DFT results

At the r2SCAN meta-GGA level, monoclinic Pd4MgSb [C2/m] shows a width of hyperbolic range of 0.00 eV and a mean interband ε2 from 800 to 2500 nm of 29.

At the r2SCAN+rVV10 level, K2SnBr4 [P21212] shows a distance to the next valence band of 0.41 eV.

At the r2SCAN meta-GGA level, orthorhombic AlBiCaO4 [Cmcm] shows a mean electron mass of 0.94 m_e.

According to r2SCAN meta-GGA, orthorhombic AlRu2LaC [Cmcm] has an energy of formation of -0.43 eV/atom.

At the r2SCAN+rVV10 with HSE06 band edges level, H in an interstitial position (H_i) in orthorhombic TaI2Cl2 [Immm] (growth conditions giving the lowest defect formation energy) (remark: further charges may be stable) shows a formation energy with Fermi level at valence band top (charge +1) of 0.61 eV, a formation energy with Fermi level at valence band top (charge 0) of 1.75 eV and a formation energy with Fermi level at valence band top (charge -1) of 3.85 eV.

According to r2SCAN meta-GGA, the (111) surface of Cu2ZrSn [Fm-3m] has a surface energy of 0.89 J/m2.

According to r2SCAN meta-GGA, tetragonal SnMg2SiP4 [I-4] has an electron mass (in the ab plane) of 0.65 m_e and an electron mass (along c) of 0.49 m_e.

At the HSE06 hybrid DFT level, TiCr2TaC2 [P63/mmc] (remark: doubtful: the cells may be in different spin or electronic states, so their differences needn't come from the stated change) shows a density of states within about 0.4 eV of the Fermi level of 0.552 states/eV per atom.

At the r2SCAN+U shifted to the HSE06 gap level, rhombohedral SrMoB2O6 [R-3] shows a refractive index at 589 nm (across c) of 2.25 and a refractive index at 589 nm (along c) of 2.04.

At the DFT (PBEsol) level, tetragonal Si7C [I-42m] (at 7.5 GPa) shows a lowest optical phonon at the zone centre (negative if imaginary) of 135.3 cm⁻¹, a mean lattice thermal conductivity at 300 K of 69.64 W/(m K), a lattice thermal conductivity across the c axis at 300 K of 74.43 W/(m K), a lattice thermal conductivity along the c axis at 300 K of 60.07 W/(m K) and a mean lattice thermal conductivity at 300 K with a single isotope of each element of 72.48 W/(m K).

At the r2SCAN+rVV10 level, hexagonal La3Se5 [P63/mcm] shows an electrons per atom (filled shells, La 5d) of 1.8, an electrons per atom (filled shells, La 4f) of 0.2, a band centre from the Fermi level (filled shells, La 4f) of -2.16 eV, an electrons per atom (filled shells, Se 4p) of 4.5 and a band centre from the Fermi level (filled shells, Se 4p) of -2.85 eV.

At the r2SCAN meta-GGA level, La2PtZn7 [P-4m2] shows an absorption of a small sphere in water (400 to 700 nm) of 24 μm²/μm³ and an absorption of a small sphere in water (700 to 1350 nm) of 4.4 μm²/μm³.

According to r2SCAN meta-GGA, Ti5Mn4 [I4/mmm] has a shear modulus of 43 GPa and a Young's modulus of 111 GPa.

According to DFT (PBEsol), tetragonal LaP2O4I [P4/mmm] has a volume of 15.1 Å³/atom.

According to HSE06 with spin–orbit coupling, n-type carriers in monoclinic Ga2Ge2O7 [C2/m] has a Seebeck coefficient at 900 K (doping 1e+18 per cm³) of -479 μV/K, a Seebeck coefficient at 900 K (doping 1e+19 per cm³) of -284 μV/K and a Seebeck coefficient at 900 K (doping 1e+20 per cm³) of -115 μV/K.

At the HSE06 hybrid DFT level, the (10-14) surface of CdCN2 [R-3m] (ending in N over CdC, from the bulk band edges) shows a surface ionization energy of 6.07 eV.